First-principles data

r²SCAN run on D019 Mn3Ga (space group P63/mmc), at 300 K (remark: metallic, and in good metals electrons carry most of the heat; the lattice part leaves out scattering by electrons, so may be too high) finished: phonon thermal conductivity along the a axis = 11 W/(m K), LTC along the b-axis = 11 W/(m K), κph ∥ c = 16 W/(m K)
r²SCAN+rVV10 run on CdAs2 (space group Pna2_1, no. 33), at 300 K finished: lattice contribution to the thermal conductivity = 4.5 W/(m K), lattice contribution to thermal conductivity in the isotopically pure limit = 4.5 W/(m K), lattice thermal conductivity κL for 100 nm grains = 1.9 W/(m K), phonon thermal diffusivity = 3.1 mm²/s, CV = 1.45 MJ/(m³ K), anharmonic linewidth/frequency (heat-capacity-weighted, %) = 1.5
r²SCAN+rVV10 run on Er2BaSe4 (space group Pnma, no. 62), at 300 K finished: phonon thermal conductivity along the a axis = 1.8 W/(m K), LTC along the b-axis = 3.9 W/(m K), κph ∥ c = 1.9 W/(m K)
r²SCAN run on AlSrLiF6 (space group P-31c, no. 163), at 300 K finished: lattice contribution to the thermal conductivity = 2.4 W/(m K), lattice contribution to thermal conductivity in the isotopically pure limit = 2.4 W/(m K), lattice thermal conductivity κL for 100 nm grains = 2.0 W/(m K), phonon thermal diffusivity = 0.90 mm²/s, CV = 2.65 MJ/(m³ K), anharmonic linewidth/frequency (heat-capacity-weighted, %) = 6.0; vs lab value: thermal conductivity = 3.3 W/(m K) (trigonal, 300 K)
r²SCAN run on Nb2Cu3O8 (space group P-1, no. 2), at 600 K finished: phonon thermal conductivity along the a axis = 2.1 W/(m K), LTC along the b-axis = 1.7 W/(m K), κph ∥ c = 2.1 W/(m K)
r²SCAN run on RhGdSr3O6 (space group R-3c, no. 167), at 300 K finished: phonon thermal conductivity along the a axis = 4.0 W/(m K), LTC along the b-axis = 4.0 W/(m K), κph ∥ c = 6.9 W/(m K)
r²SCAN run on inverse spinel Ga2CuO4 (space group Imma, no. 74), at 300 K finished: phonon thermal conductivity along the a axis = 26 W/(m K), LTC along the b-axis = 26 W/(m K), κph ∥ c = 17 W/(m K)
r²SCAN run on AlBaSi4O3N5 (space group Cmc2_1, no. 36), at 300 K finished: lattice contribution to the thermal conductivity = 2.9 W/(m K), lattice contribution to thermal conductivity in the isotopically pure limit = 3.0 W/(m K), lattice thermal conductivity κL for 100 nm grains = 2.8 W/(m K), phonon thermal diffusivity = 1.5 mm²/s, CV = 1.93 MJ/(m³ K), anharmonic linewidth/frequency (heat-capacity-weighted, %) = 2.3
r²SCAN+U run on CuCo3P4O16 (space group Pm, no. 6), at 300 K finished: lattice contribution to the thermal conductivity = 3.4 W/(m K), lattice contribution to thermal conductivity in the isotopically pure limit = 3.4 W/(m K), lattice thermal conductivity κL for 100 nm grains = 2.8 W/(m K), phonon thermal diffusivity = 1.4 mm²/s, CV = 2.41 MJ/(m³ K), anharmonic linewidth/frequency (heat-capacity-weighted, %) = 2.1
r²SCAN+rVV10 run on BaSrZnS3 (space group Pnma), at 300 K finished: lattice contribution to the thermal conductivity = 2.5 W/(m K), lattice contribution to thermal conductivity in the isotopically pure limit = 2.6 W/(m K), lattice thermal conductivity κL for 100 nm grains = 1.8 W/(m K), phonon thermal diffusivity = 1.6 mm²/s, CV = 1.57 MJ/(m³ K), anharmonic linewidth/frequency (heat-capacity-weighted, %) = 1.7
r²SCAN run on CoCuGeS4 (space group Imma, no. 74), at 600 K finished: phonon thermal conductivity along the a axis = 5.7 W/(m K), LTC along the b-axis = 5.2 W/(m K), κph ∥ c = 5.8 W/(m K)
r²SCAN+rVV10 run on InCuBaSe3 (space group Cmcm, no. 63), at 300 K finished: phonon thermal conductivity along the a axis = 1.8 W/(m K), LTC along the b-axis = 0.84 W/(m K), κph ∥ c = 0.85 W/(m K)
r²SCAN run on WNbCa2N5 (space group Cmc2_1, no. 36), at 300 K finished: lattice contribution to the thermal conductivity = 4.7 W/(m K), lattice contribution to thermal conductivity in the isotopically pure limit = 4.7 W/(m K), lattice thermal conductivity κL for 100 nm grains = 3.7 W/(m K), phonon thermal diffusivity = 2.0 mm²/s, CV = 2.29 MJ/(m³ K), anharmonic linewidth/frequency (heat-capacity-weighted, %) = 2.3
r²SCAN run on InB4O7 (space group Pmn2_1, no. 31), at 600 K finished: lattice contribution to the thermal conductivity = 4.1 W/(m K), lattice contribution to thermal conductivity in the isotopically pure limit = 4.2 W/(m K), lattice thermal conductivity κL for 100 nm grains = 3.7 W/(m K), phonon thermal diffusivity = 1.0 mm²/s, CV = 3.96 MJ/(m³ K), anharmonic linewidth/frequency (heat-capacity-weighted, %) = 2.7
r²SCAN run on Sc2BaS4 (space group Pnma, no. 62), at 300 K finished: phonon thermal conductivity along the a axis = 2.7 W/(m K), LTC along the b-axis = 5.3 W/(m K), κph ∥ c = 2.3 W/(m K)
r²SCAN run on Nb2Co2AlSb (space group I-42d), at 600 K finished: lattice contribution to the thermal conductivity = 8.0 W/(m K), lattice contribution to thermal conductivity in the isotopically pure limit = 8.0 W/(m K), lattice thermal conductivity κL for 100 nm grains = 5.6 W/(m K), phonon thermal diffusivity = 3.3 mm²/s, CV = 2.45 MJ/(m³ K), anharmonic linewidth/frequency (heat-capacity-weighted, %) = 1.1